Calculations on V2In [I4/mmm] (under uniaxial strain of -1.5% in the [001] direction) with GGA-PBEsol yield a resistivity times mean free path, ρλ (in the basal plane) of 8.698 10⁻¹⁶ Ω m², a resistivity times mean free path, ρλ (along c) of 47.13 10⁻¹⁶ Ω m², an energy relative to the unstrained cell of 1.873 meV/atom and a uniaxial stress, positive in tension of -2.650 GPa.
With GGA-PBEsol, we obtain for Ti3InAl2 [P4/mmm] a resistivity times mean free path, ρλ (in the basal plane) of 8.150 10⁻¹⁶ Ω m², a resistivity times mean free path, ρλ (along c) of 29.97 10⁻¹⁶ Ω m², a Poisson's ratio (Hill average) of 0.250, a longitudinal speed of sound in a polycrystal of 6.354 km/s, a transverse speed of sound in a polycrystal of 3.669 km/s and an elastic Debye temperature of 474.9 K.
Calculations on MoPt [P-6m2] (same cell size and shape as MoRu) with GGA-PBEsol yield a resistivity times mean free path, ρλ (in the basal plane) of 6.186 10⁻¹⁶ Ω m² and a resistivity times mean free path, ρλ (along c) of 6.085 10⁻¹⁶ Ω m².
With GGA-PBEsol, we obtain for SrZn2 [P6/mmm] a resistivity times mean free path, ρλ (in the basal plane) of 9.681 10⁻¹⁶ Ω m² and a resistivity times mean free path, ρλ (along c) of 11.75 10⁻¹⁶ Ω m².
With optB88-vdW, we obtain for NbZn [P4/mmm] a resistivity times mean free path, ρλ (in the basal plane) of 7.699 10⁻¹⁶ Ω m² and a resistivity times mean free path, ρλ (along c) of 21.44 10⁻¹⁶ Ω m².
Calculations on AgCu2Al [P4/mmm] with r²SCAN yield a resistivity times mean free path, ρλ (in the basal plane) of 8.104 10⁻¹⁶ Ω m² and a resistivity times mean free path, ρλ (along c) of 7.375 10⁻¹⁶ Ω m².